First-principles data

Compound, Symmetry, Case, Functional, E_sol(Cu) [eV], Cu dissolution enthalpy under solute-saturated conditions [eV], Cu solute misfit volume ΔV [Å3], Excess of the dissolution enthalpy at saturation over its element-referenced value [eV]
Zr₅ScN₆, "C2/m, no. 12", dilute limit of Cu doping, r²SCAN, 1.17, 1.17, -1.4, 0.00